With PBEsol, we obtain for NaTh2N3 [Immm] a magnetic moment of 0.00 μB per formula unit.
With r²SCAN, we obtain for tetragonal Co₄MgY₄Li [P4/mbm] a total magnetic moment per formula unit of 0.00 μB.
With r²SCAN, we obtain for cubic Tc₂NbSi [Fm3̄m] a net moment of 0.00 μB/formula unit.
Calculations on Al2Si2O7 [Pnma] with r²SCAN yield a net moment per formula unit of 0.00 μB.
Calculations on Ti3VRu8Ge4 [Pm-3m] with r²SCAN (remark: the magnetic order is undecided) yield a total magnetic moment of 0.00 μB/formula unit.
Calculations on trigonal NiCoPBr [P3m1] with r²SCAN (remark: another spin order may be lower) yield a total spin moment per formula unit of 2.16 μB.
Calculations on hexagonal Ga₃Ce₃Ge₂O₁₀S₃ [P6̄2c] with PBE+D3 yield a total magnetic moment of 1.98 μB/formula unit.
With HSE06, we obtain for monoclinic SnZrO₄ [P2/c] a net magnetic moment of 0.00 μB/formula unit.
Calculations on GaAl2Te3 [C2/m] with r²SCAN+rVV10 yield a total magnetic moment per formula unit of 0.00 μB.
Calculations on orthorhombic ZnGd₂BaO₅ [Pnma] with r²SCAN0 (remark: in its own antiferromagnetic order) yield a magnetic moment of 0.00 μB/formula unit.
Calculations on tetragonal VCs₂F₇ [P4/nmm] with r²SCAN+U yield a magnetic moment per formula unit of 0.00 μB.
With PBEsol, we obtain for tetragonal NiCoMn₂ [P4/mmm] a net moment of 8.72 μB/formula unit.
Calculations on monoclinic Ni₃Pd₃Fe₂ [Pm] with LDA (VWN) (remark: another spin order may be lower) yield a net magnetic moment of 8.27 μB/formula unit.
With r²SCAN, we obtain for tetragonal TlPt₅P [P4/mmm] a net magnetic moment of 0.00 μB/formula unit.
Calculations on Ni3Co2Pt [Pm] with BEEF-vdW (remark: another spin order may be lower) yield a magnetic moment of 5.70 μB per formula unit.
With r²SCAN+rVV10, we obtain for orthorhombic RuBr₃Cl [Cmcm] a total magnetic moment of 0.00 μB per formula unit.
With HSE06, we obtain for orthorhombic MnCu₂GeS₄ [Fmm2] (remark: another spin order may be lower) a total spin moment of 5.00 μB/formula unit.
With optPBE-vdW, we obtain for monoclinic CoNb₂Sb [P2₁/m] (remark: another spin order may be lower) a net moment of 0.66 μB/formula unit.
Calculations on orthorhombic YLa₁₄Ba [Amm2] with r²SCAN yield a net magnetic moment of 0.00 μB per formula unit.
With PBE+U, we obtain for monoclinic CrAg₂LiF₆ [P2₁/c] (remark: another spin order may be lower) a total magnetic moment of 3.0 μB per formula unit.
With r²SCAN+rVV10, we obtain for monoclinic BeScSiO₅H [P2₁/c] a net moment of 0.00 μB/formula unit.
With r²SCAN+rVV10, we obtain for TlGeVO5 [P31] a net moment of 0.00 μB per formula unit.
Calculations on rock-salt titanium nitride [Fm3̄m] with RPBE yield a net magnetic moment per formula unit of 0.00 μB.
With PBEsol, we obtain for BaMn2Sb2 [I4/mmm] (remark: not the ground state) a net moment per formula unit of 6.94 μB.